crystal & space group & method & unit cell volume (20 atoms) [Å³] & volume per atom [Å³] \\
\hline
Ca2Mg3InZn4 & C222 & LDA & 416.3 & 20.82 \\